Simulation summary

stannite copper cadmium germanium selenide, (001) slab
functional: r²SCAN
surface energy γ: 0.31 J/m²